At the DFT-PBEsol level, ZrNi2Cu in I4/mmm shows a D(E) averaged from about 0.2 eV below to about 0.2 eV above EF of 0.409 states/eV per atom, an average Fermi velocity of 4.459 10⁵ m/s, a shear modulus (VRH average) of 69.31 GPa, a VRH-averaged elastic modulus E of 183.8 GPa, a C11 of 237.3 GPa and a C12 of 149.2 GPa. At the DFT (r2SCAN) level, SrAg6Al6 in Immm shows an ε2^inter(0.5 eV) of 99, an ε2^inter(0.75 eV) of 79, an ε2^inter(1 eV) of 56, an ε2^inter(1.25 eV) of 40, an ε2^inter(1.5 eV) of 32 and an ε2^inter(2 eV) of 21. At the DFT (LDA) level, ZrZn in P4/mmm (remark: doubtful) shows an average Fermi velocity of 3.098 10⁵ m/s. According to DFT (r2SCAN), hexagonal plutonium trihydride in P6_3/mmc has a density-of-states mass of conduction electrons of 0.64 m₀, a conduction-band effective DOS at room temperature of 1.3e+19 per cm³, an energy difference from the first conduction band to the next with the same spin of 0.44 eV, an effective mass of a hole (m*h) of 1.4 m₀, an effective hole mass for density of states calculations of 2.0 m₀ and an effective DOS Nv (T = 300 K) of 7.2e+19 per cm³. According to r2SCAN+rVV10, the C2/m CuAl(11-2)/Fm-3m LaMg3(110) interface has a work of separation W_sep of 2.40 J/m² and a minimum atom–atom distance between film and substrate of 2.44 Å. According to DFT (r2SCAN), Rh2Ir3Cu in C2/c has an EFG tensor eigenvalue Vzz for Rh of 1.64 ×10²¹ V/m², a quadrupole asymmetry parameter for rhodium of 0.53, an EFG tensor eigenvalue Vzz for Cu of 1.24 ×10²¹ V/m², a quadrupole asymmetry parameter for copper of 0.45, a magnitude of CQ(Cu) of 6.61 MHz and a highest NQR transition frequency for Cu of 3.41 MHz. According to r2SCAN+DMFT at 600 K with a fixed double counting, Ti4MnN2 in Cmcm (double counting: fixed, bands: r2scan, kelvin: 600) has a percentage of magnetic-ion-derived states at the poorer edge of the DMFT gap Eg, reported as 0 if Eg is zero or set by a wide band of 0.00 %. According to DFT (r2SCAN), CrGeON in P4/mmm has a hyperbolic bandwidth of 0.95 eV and an average interband contribution to Im(ε) in the 800–2500 nm range of 12. At the hybrid DFT (HSE06) level, CsInO2 in Pbca shows a theoretical minimum direct energy gap of 3.45 eV. According to r2SCAN+rVV10, amorphous La2O3-Nb2O5-B2O3-SiO2-MgO (19.4 mol% B2O3, 8.1 mol% SiO2, 6.6 mol% La2O3 and 3.5 mol% Nb2O5, balance MgO) (remark: a learned potential made the glass; this method failed its lab check; its conductivities tend to be low) has a kAF (T = 600 K) of 1.02 W/m-K. At the HSE06+D3 level, C7H8O2Te in P-1 shows a theoretical direct band gap of 3.011 eV. According to DFT-PBEsol, Ag3AuTeSe in R3 (remark: without LO-TO splitting) has a top zone-centre optical mode of 194 cm^-1. At the r2SCAN+rVV10 shifted to the HSE06 gap level, C8H7CuO2S in Pc shows a refractive index at 589 nm nearly normal to the bc plane of 1.79, an index of refraction at 589 nm for light polarized 3° from the c-axis of 2.06 and a refractive index along the b axis at 589 nm of 2.31. According to hybrid DFT (HSE06), Tl2CeS2Br2 in I4/mmm has a theoretical energy band gap of 1.64 eV. At the HISS+SOC level, Ca2PtAuP2 in P-6m2 (+1.5% biaxial strain parallel to (001)) shows a theoretical energy band gap of 0.00 eV. At the DFT (r2SCAN) level, Y2CuAuGe2 in P3m1 shows a CIELAB lightness L* of 83, a colour parameter a* of 0.00, a CIE b* of 7 and a CIE 1976 a,b chroma of 7. At the DFT (r2SCAN) level, Er4CuS3 in Cmmm shows a ΔHf of -1.74 eV atom⁻¹. At the DFT (r2SCAN) level, kappa-Hf9W4Co shows a DOS at EF with SOC of 0.94 per eV per atom and a cohesive energy Ec including the spin-orbit interaction of 6.49 eV atom⁻¹. At the r2SCAN+rVV10 level, Ba4PoSe3 in Pmmm shows an EFG tensor eigenvalue Vzz for Po of -6.08 ×10²¹ V/m² and a quadrupole asymmetry parameter for polonium of 0.66. At the DFT (r2SCAN) level, CdIn2GeSbAs3 in Cm (+1.5% axial strain along [010] at fixed cross-section) (remark: doubtful: the gap is so narrow that the bands may be crossed or inverted) shows a theoretical energy band gap of 0.06 eV. At the DFT (r2SCAN) level, the Au5Sn/H-terminated diamond(110) interface shows an areal energy density of the interface of -0.50 J/m². At the DFT (r2SCAN) level, AgZn2AlO4(2 1 3) in I-42m (remark: may be polar) shows a surface energy γ of 1.23 J/m². According to MS-PBEl, Ca2ScCuO6 in Fm-3m has a ΔHf of -1.97 eV atom⁻¹. According to DFT (r2SCAN), SrZn2F7 in Cmmm (remark: elastically unstable) has a ρ_calc of 4.75 g/cc.